| crystal | symmetry | method | remark | result |
|---|---|---|---|---|
| Nd2FeCoO6 | P4/mmm | PET-OMat-S (machine-learned potential) | - | conventional cell volume 114.1 Å³; number of formula units Z 1 |
| Cr16O23 | P2 | r²SCAN+U | - | conventional cell volume 386.9 Å³; number of formula units Z 1; volume per atom 9.920 Å³ |
| Ca2Rh3Be | P63/mmc | r2SCAN meta-GGA | - | conventional cell volume (12 atoms) 199.7 Å³ |
| Cs2NaLiTe2 | P-4m2 | PET-OMat-S (machine-learned potential) | - | conventional cell volume 234.0 Å³; number of formula units Z 1 |
| PbSnSe2 | P4mm | rev-vdW-DF2 | - | conventional cell volume (Z = 1) 111.9 Å³; volume per atom 27.97 Å³ |
| SrAu2In2 | Pnma | r2SCAN meta-GGA | - | conventional cell volume 496.0 Å³; number of formula units Z 4; volume per atom 24.80 Å³ |
| CaSiB3 | I41/amd | r2SCAN meta-GGA | - | conventional cell volume 516.0 Å³; number of formula units Z 8; volume per atom 12.90 Å³ |
| LiAgAl2S4 | I-42m | r2SCAN meta-GGA | - | conventional cell volume (16 atoms) 325.6 Å³ |
| TeO2 | Pmc21 | HSE06+D3 | - | conventional cell volume 187.0 Å³; number of atoms in the cell 12 |
| La3AsS3 | P21/m | MACE-MPA-0+D3(BJ) (machine-learned potential) | - | conventional cell volume (14 atoms) 392.2 Å³; volume per atom 28.02 Å³ |
| Be4ZrN4 | C2/c | r2SCAN meta-GGA | - | conventional cell volume 624.2 Å³; number of atoms in the cell 72 |
| β-NaFeO2-type LiInS2 | - | LAK | - | conventional cell volume (Z = 4) 374.2 Å³; volume per atom 23.39 Å³ |
| HfMn2C2 | P63/mmc | r2SCAN meta-GGA | - | conventional cell volume (Z = 2) 112.9 Å³ |
| Ag3PdGaO4 | P4/nmm | r2SCAN meta-GGA | - | conventional cell volume 260.3 Å³; number of atoms in the cell 18 |
| CsBa2HfS4Cl | I4/mcm | r²SCAN+rVV10 | - | conventional cell volume (Z = 4) 1084 Å³; volume per atom 30.11 Å³ |
| Co4Al2InGe | Pmmm | HSEsol | doubtful | conventional cell volume 97.72 Å³; number of atoms in the cell 8 |
| Y2Sc2InN5 | C2/m | PET-OMAD-S (machine-learned potential) | - | conventional cell volume 254.1 Å³; number of atoms in the cell 20 |
| HgAlAsSe | R3m | r2SCAN meta-GGA | - | conventional cell volume (hexagonal axes, Z = 3) 308.2 Å³ |
| Mg2Ge | Pnma | r2SCAN meta-GGA | - | conventional cell volume (Z = 4) 239.3 Å³; volume per atom 19.94 Å³ |
| Ti6Cu4InPb5 | Amm2 | HISS | - | conventional cell volume 587.2 Å³; number of atoms in the cell 32 |
| Cs3Au7 | Cmmm | r2SCAN meta-GGA | - | conventional cell volume (20 atoms) 577.4 Å³ |
| B2 ScAg | Pm-3m | r2SCAN meta-GGA | - | conventional cell volume 39.79 Å³; number of atoms in the cell 2 |
| TiO2 | R-3m | DFT (PBEsol) | - | conventional cell volume (hexagonal axes) 436.6 Å³; number of formula units Z 6; volume per atom 24.26 Å³ |
| InHI | Immm | DFT (PBEsol) | - | conventional cell volume (Z = 4) 344.0 Å³ |